First-principles data

Zr2TiTe4 (C2/m); r2SCAN+rVV10; bulk modulus B0: 59 GPa
La7YAl8O24 (Pm-3m); r²SCAN (remark: has imaginary modes); largest imaginary phonon frequency: -144 1/cm; maximum phonon frequency: 801 1/cm
Hg2Sb2O7 (Fd-3m), at 300 K; r²SCAN; third-order anharmonic force in classically sampled thermal configurations as a percent of the harmonic force: 14; 4ph percentage of the scattering rate of heat-carrying modes: 8; percent of lattice heat conduction due to interband phonon tunneling: 9
Y2NiRuZn (Imm2); r²SCAN; magnitude of CQ(Zn): 24.2 MHz; frequency of the uppermost Zn NQR line: 6.98 MHz
CaSiF6 (R-3); HSE; calculated minimum direct band gap: 10.20 eV
Fm-3m PbS(100) on Ia-3 Sc2O3(100); r2SCAN+rVV10 with HSE06 band edges; valence band lineup (PbS measured from Sc2O3): 2.89 eV
La3Pd4Al2 (C2/m); r²SCAN; interband part of Im ε(ω) at a photon energy of 0.5 eV: 92; interband part of Im ε(ω) at a photon energy of 0.75 eV: 51; interband part of Im ε(ω) at a photon energy of 1 eV: 35; interband part of Im ε(ω) at a photon energy of 1.25 eV: 27; interband part of Im ε(ω) at a photon energy of 1.5 eV: 22; interband part of Im ε(ω) at a photon energy of 2 eV: 12
Mg4SSe2Te (Pmm2), at 2 GPa; GGA-PBEsol; average volume per atom: 25.7 Å³/atom
MgGa2SiN4 (I-42m); RPA@r2SCAN; enthalpy of formation: -0.95 eV per atom
MgSc2SnO6 (R3); r²SCAN; root-mean-square displacement of Mg along one axis at 0 K: 0.050 Å; root-mean-square displacement of Sc along one axis at 0 K: 0.040 Å; root-mean-square displacement of Sn along one axis at 0 K: 0.030 Å; root-mean-square displacement of O along one axis at 0 K: 0.053 Å
TiMo6 (R-3m); r²SCAN (remark: metallic, and in good metals electrons carry most of the heat); Wiedemann–Franz electronic thermal conductivity at room temperature: 110 W m-1 K-1; Pugh's ratio B/G: 2.31; longitudinal wave speed cL: 6.43 km s⁻¹; transverse elastic wave velocity vt: 3.37 km s⁻¹; average speed of sound: 3.77 km s⁻¹; θ_Debye: 449 K; κph,min: 1.2 W m-1 K-1
Sc2O3 (Pbca); DFT-LDA (remark: doubtful: it includes the strain energy of another functional's geometry); enthalpy of formation: -4.02 eV per atom [lab value: Sc2O3 (cubic, Ia-3): formation enthalpy = -3.9556 eV/atom (298 K)]
SrAs (10-10)/Te (10-10) heterostructure; r2SCAN+rVV10 with HSE06 band edges; valence band lineup (SrAs measured from Te): -0.46 eV; conduction band lineup (SrAs measured from Te): -0.30 eV
Yb2ZnS4 (Pnma); HSE; calculated minimum direct band gap: 1.83 eV [lab value: band gap = 2.5 eV (olivine type)]
BiCrO4 (Cmmm); HSE; maximum absolute site-projected moment within Cr spheres: 2.45 Bohr magnetons
non-crystalline Hf0.18Ti0.07Te0.75O2; r2SCAN+rVV10 (remark: a learned potential made the glass; this method failed its lab check; its conductivities tend to be low); vibrational thermal conductivity at 600 K in the Allen–Feldman model: 0.611 W m-1 K-1
Bi2IrSe5 (P2/m); r2SCAN+rVV10; enthalpy of formation: -0.33 eV per atom
BaSr7Ti8O24 (Pm-3m); HSE; electronic part of the relative permittivity (εel): 5.12; refractive index n: 2.26; birefringence: 0.000; normal-incidence reflectivity from ε∞: 0.150; electronic polarizability αe: 66.5 Å³ per formula unit
Zr9VO20 (P1); r2SCAN+U and HSE06 (remark: signs depend on the cell's orientation); piezoelectric stress constant (e21): -0.13 C/m2; piezoelectric stress constant (e22): 0.29 C/m2; piezoelectric stress constant (e23): 0.09 C/m2; piezoelectric stress constant (e24): 0.05 C/m2; piezoelectric stress constant (e25): -0.12 C/m2; piezoelectric stress constant (e26): 0.01 C/m2
TlDyTe4 (P4/nbm); r2SCAN+rVV10; average volume per atom: 32.7 Å³/atom
Na2CdSnSe2S2 (C2); r2SCAN+rVV10; n-type DOS effective mass: 0.34 m0; effective DOS Nc (T = 300 K): 5.1e+18 cm^-3; energy difference between the first and second conduction bands: 0.91 eV; effective mass of a hole (m*h): 1.5 m0; mh* (DOS): 3.9 m0; valence band effective density of states Nv at room temperature: 1.9e+20 cm^-3
Th2S5 (Pbcn); r²SCAN; Th-site Vzz: 16.2 ×10²¹ V/m²; electric field gradient asymmetry η at the thorium nucleus: 0.67; magnitude of CQ(Th): 1221 MHz; frequency of the uppermost Th NQR line: 341 MHz
AlHf4N3 (P63/mmc); r²SCAN; D(EF): 0.23 per eV per atom
Cu2ZnGeTe4 (I-4); r2SCAN with spin–orbit coupling (remark: The undoped crystal's own electrons and holes change the coefficient by 10 μV/K or more up to 10²⁰ per cm³ at 300 K, up to 10²⁰ at 600 K and up to 10²⁰ at 900 K, and the second set's often at heavier doping and lower temperature too. Those values, of which some even have their sign reversed, hang on the overlap, and on giving electrons and holes the same relaxation time. r2SCAN can close a real gap. HSE06 gives these bands a gap of 0.37 eV); electrical conductivity per relaxation time σ/τ of the undoped material at room temperature: 3.7 ×10¹⁸ per Ω m s; electrical conductivity per relaxation time σ/τ of the undoped material at 600 K: 6.0 ×10¹⁸ per Ω m s; electrical conductivity per relaxation time σ/τ of the undoped material at 900 K: 9.1 ×10¹⁸ per Ω m s
BaBi2F12 (P1); r2SCAN+rVV10; Pugh's ratio B/G: 2.94; longitudinal wave speed cL: 2.39 km s⁻¹; transverse elastic wave velocity vt: 1.16 km s⁻¹; average speed of sound: 1.30 km s⁻¹; θ_Debye: 156 K; κph,min: 0.42 W m-1 K-1
zircon-type ScAsO4 (I41/amd); r²SCAN; G: 76.9 GPa; Young's modulus: 199 GPa; Poisson's ratio: 0.30; ρ_calc: 4.41 g cm⁻³; bulk modulus −V(∂P/∂V): 158 GPa; Ranganathan–Ostoja-Starzewski anisotropy index: 0.91
Nb3Pd (Pm-3n); r²SCAN; average volume per atom: 17.3 Å³/atom
P6/mmm ThIr5(10-10) on F-43m GaAs(110); r2SCAN+rVV10 (remark: this method failed a lab check: work of separation); interfacial work of separation: 2.51 J/m²
Ru4Si3 (Pnma), for T = 300 K; r²SCAN (remark: metallic, and in good metals electrons carry most of the heat; the lattice part leaves out scattering by electrons, so may be too high); lattice thermal conductivity κL of an individual 100 nm crystallite along the a axis: 2.7 W m-1 K-1; b-axis lattice thermal conductivity of a single 100 nm grain: 3.1 W m-1 K-1; c-axis κph within one 100 nm crystallite: 2.3 W m-1 K-1
MgCdTe2 (P3m1); r2SCAN and r2SCAN+rVV10 (remark: signs depend on the cell's orientation); electronic contribution to the Pockels coefficient r33: 2.99 pm/V; electronic contribution to the Pockels coefficient r22: 1.64 pm/V; electronic contribution to the Pockels coefficient r13: -1.35 pm/V; electronic contribution to the Pockels coefficient r51: -1.35 pm/V
Nb3Be2 (P4/mbm); r²SCAN; real part of the dielectric function at 633 nm: -0.85; imaginary part of the dielectric constant at a wavelength of 633 nm: 18
CaPd4Te2 (P42/mnm); r²SCAN; G: 32 GPa; Young's modulus: 87 GPa